formula & space group & system & theory & result \\
\hline
trigonal FeAu$_2$In$_2$ & P$\bar{3}$m1 & - & PET-OMat-S (machine-learned potential) & lowest optical phonon at the zone centre (negative if imaginary) 43.88 cm⁻¹ \\
BaCd2AgZn & I4mm & - & HSE06 & lowest optical phonon at the zone centre (negative if imaginary) 64.61 cm⁻¹ \\
chalcopyrite magnesium silicon arsenide & I$\bar{4}$2d & shear strain of +5.4% between the [001] and [100] directions & r2SCAN & lowest optical phonon at the zone centre (negative if imaginary) 85.70 cm⁻¹; mean electronic relative permittivity 8.780; long-wavelength refractive index (mean over directions) 2.963 \\
trigonal BaRhO$_6$I & P312 & shear strain of +6.75% between the [11$\bar{2}$0] and [0001] directions & PBEsol & lowest optical phonon at the zone centre (negative if imaginary) 55.70 cm⁻¹; mean electronic relative permittivity 5.646; long-wavelength refractive index (mean over directions) 2.376 \\
trigonal Hf$_6$N$_2$O & P$\bar{3}$1m & at p = 2.5 GPa & MACE-MPA-0 (machine-learned potential) & lowest optical phonon at the zone centre (negative if imaginary) 88.24 cm⁻¹ \\
Cd3STe2 & P3m1 & - & PBEsol & lowest optical phonon at the zone centre (negative if imaginary) 25.07 cm⁻¹; mean lattice thermal conductivity at 300 K 3.612 W/(m K); lattice thermal conductivity across the c axis at 300 K 3.604 W/(m K); lattice thermal conductivity along the c axis at 300 K 3.627 W/(m K); mean lattice thermal conductivity at 300 K with a single isotope of each element 3.656 W/(m K) \\
Pt2IrAg & Pmmm & - & MACE-MPA-0 (machine-learned potential) & lowest optical phonon at the zone centre (negative if imaginary) 76.06 cm⁻¹ \\
orthorhombic AgCu$_2$AsSe$_4$ & Pmn2$_1$ & - & r2SCAN & lowest optical phonon at the zone centre (negative if imaginary) 32.37 cm⁻¹ \\